Simulation summary

The (0001) facet of trigonal ordered Hf₀.₅Zr₁.₅Re₃Zn (P3m1) was studied in r2SCAN meta-GGA, where its γ_surf equals 2.36 J/m^2. Within SevenNet-0 (machine-learned potential), the (10-10) facet of trigonal Sn₆CuAu₅ (P-31m) (19.3 Å thick) is found to have a γ_surf of 0.35 J/m^2. The (1 0 -1) facet of triclinic Ta₄InBi₃O₁₆ (P1) was studied in r2SCAN meta-GGA, where its γ_surf equals 0.90 J/m^2. Within r²SCAN+rVV10, the (2 0 1) facet of monoclinic WO₈P₂ (C2/m) (O termination above 2 O, P (out of OP), half a plane of W, O (out of OP), 2 O and O) is found to have a γ_surf of 1.03 J/m^2. The (0 1 0) facet of orthorhombic SnPb₄S₄Se (Imm2) (8.9 Å thick) was studied in HISS+SOC (remark: doubtful: it includes the strain energy of another functional's geometry), where its γ_surf equals 0.19 J/m^2. Within r2SCAN meta-GGA, the (1 0 0) facet of monoclinic Mo₈Zr₃SiO₃₂ (C2) is found to have a γ_surf of 0.46 J/m^2. Within r2SCAN meta-GGA, the (4 0 -1) facet of monoclinic HfCu₂Te₃ (C2/m) (Te termination above Cu) is found to have a γ_surf of 0.23 J/m^2. Within GAM, the (11-20) surface of SrCoAsO6 (P312) (4.9 Å film) (remark: doubtful: it includes the strain energy of another functional's geometry) is found to have a γ_surf of 0.41 J/m^2. The (1 1 0) facet of cubic CaBa₂TeO₆ (Fm-3m) was studied in r²SCAN+rVV10, where its γ_surf equals 1.43 J/m^2. The (10-10) surface of In2AlPAs2 (P-3m1) (10.0 Å film) was studied in r²SCAN+SOC (remark: doubtful: it includes the strain energy of another functional's geometry), where its γ_surf equals 0.58 J/m^2. Within DFT-LDA, the (0001) surface of MgNiO3 (R-3) (13.5 Å film) (remark: doubtful: it includes the strain energy of another functional's geometry) is found to have a γ_surf of 1.09 J/m^2. The (1 1 0) facet of tetragonal ZnBa₄O (P4/nmm) was studied in r2SCAN meta-GGA, where its γ_surf equals 0.29 J/m^2.